Computed values

According to r2SCAN, hexagonal GaNiEr₃S₇ (space group P6₃) has a rms displacement along one axis at 298 K (Er) of 0.089 Å, a rms displacement along one axis at 298 K (Ni) of 0.090 Å, a rms displacement along one axis at 298 K (Ga) of 0.086 Å and a rms displacement along one axis at 298 K (S) of 0.087 Å. At the r2SCAN+SOC level, In2AsN (space group P4/mmm) (at 2 GPa) shows a density of states within about 0.2 eV of the Fermi level of 0.408 states/eV per atom and a mean Fermi velocity of 5.100 10⁵ m/s. At the r2SCAN+U level, tetragonal TaRhCrO₆ (space group P4₂nm) shows a states at the Fermi level per eV per atom of its element (Cr 3d) of 0.093, a states at the Fermi level per eV per atom of its element (Rh 4d) of 0.33, a states at the Fermi level per eV per atom of its element (Ta 5d) of 0.023 and a states at the Fermi level per eV per atom of its element (O 2p) of 0.052. According to r2SCAN, orthorhombic AlFeB (space group Pmma) has a Young's modulus of 284 GPa. According to r2SCAN, hexagonal NiCaAsH₂ (space group P6₃/mmc) has a states at the Fermi level of 0.20 per eV per atom. According to r2SCAN, trigonal Mo₂GdTlO₈ (space group P3̄m1) has a field gradient Vzz (Tl) of -10.6 ×10²¹ V/m², a field gradient's asymmetry (Tl) of 0.00, a field gradient Vzz (Gd) of -9.53 ×10²¹ V/m², a field gradient's asymmetry (Gd) of 0.00, a quadrupole coupling size (Gd) of 293 MHz and a highest NQR line (Gd) of 146 MHz. At the r2SCAN+U level, monoclinic URbGeO₅ (space group C2/c) shows a net magnetic moment of 0.00 μB per atom. At the Ziman's formula (on r2SCAN's electron-phonon coupling, with PBEsol's spin-orbit correction) level, rhombohedral TaHfC₂ (space group R3̄m) shows a rise of the phonon-limited resistivity with temperature at 300 K in r2SCAN, with any correction for spin-orbit coupling of 0.439 % per K. At the HSE06 level, interstitial F in amorphous La2Hf2O7 (mean over sites) (remark: this method missed its lab check; a learned potential made the glass) shows a vertical level above valence band (charge 0 to -1) of 2.75 eV and a vertical level below conduction band (charge 0 to -1) of 2.57 eV. At the MACE-MPA-0 (machine-learned potential) level, cubic InNiRuZr (space group F4̄3m) shows a longitudinal speed of sound in a polycrystal of 4.671 km/s, a transverse speed of sound in a polycrystal of 2.067 km/s and an elastic Debye temperature of 272.2 K. According to r2SCAN, triclinic PdP₃O₉ (space group P1̄) (at a temperature of 600 K) has a lattice thermal conductivity of 2.4 W/(m K), an isotopically pure lattice thermal conductivity of 2.4 W/(m K), a lattice thermal conductivity in 100 nm grains of 2.0 W/(m K), a lattice thermal diffusivity of 0.94 mm²/s, an isochoric heat capacity of 2.51 MJ/(m³ K) and a heat capacity weighted anharmonic linewidth percent of frequency of 3.7. At the r2SCAN level, rhombohedral Al₄NiYGe₂ (space group R3̄m) shows a nearest neighbours (Ni–Al) of 2.38 Å, a nearest neighbours (Al–Ge) of 2.56 Å and a nearest neighbours (Y–Ge) of 2.93 Å. At the r2SCAN+rVV10 level, a small electron polaron in orthorhombic ZnCd₂Te₂Se (space group Cmc2₁) (remark: no self-trapped carrier was found) shows a trapping energy of 0.00 eV. According to r2SCAN, AgSiBO4 (space group I-4) (at 300 K) has a median free path (heat carriers) of 8.0 nm, a median speed (heat carriers) of 3.2 km/s and a median lifetime (heat carriers) of 4.7 ps. At the r2SCAN+rVV10 level, rhombohedral BiTlS₂ (space group R3̄m) shows an energy above hull of 0.0 meV/atom, a cohesive energy of 3.26 eV/atom, a density of 7.41 g/cm³ and a formation energy with spin-orbit coupling of -0.383 eV/atom. At the r2SCAN level, the 99Ru Mössbauer spectrum of tetragonal RuAcPN (space group P4/nmm) shows an isomer shift against Ru metal (Ru) of -0.39 mm/s, a quadrupole coupling (Ru) of 0.12 mm/s, a field gradient Vzz (Ru) of 1.56 ×10²¹ V/m² and a field gradient's asymmetry (Ru) of 0.00.